According to r²SCAN+rVV10, KBaNb2Se6 (space group P-6m2, no. 187) has a Se-p fraction of N(E_F) of 66 %.
According to r²SCAN+rVV10, CoRh2Se4 (space group C2/m) has a Se-p fraction of N(E_F) of 39 %.